First-principles data

Task: estimate the HSE06 result for BaS₃O₉ (space group C2).
Answer: unit cell volume 516.6 Å³ and number of formula units Z 2

Task: estimate the PBEsol result for Ni₂Pd₂GeSi (space group P4mm).
Answer: unit cell volume 77.10 Å³ and number of atoms in the cell 6

Task: estimate the r2SCAN+rVV10 result for Ag₂Tl₂Se₃S (space group C2).
Answer: unit cell volume 441.8 Å³ and number of atoms in the cell 16

Task: estimate the AM05 result for NbSe₃ (space group P2₁/m).
Answer: unit cell volume (24 atoms) 542.9 Å³